1T-PdSe2 was studied in DFT-LDA, where its lowest optical phonon at the zone centre (negative if imaginary) equals 117.0 cm⁻¹.

Within r²SCAN+rVV10, CdYCsSe3 (space group Cmcm, no. 63) is found to have a computed least direct gap slope with log volume of -1.04 eV and a hydrostatic bulk modulus of 25.7 GPa.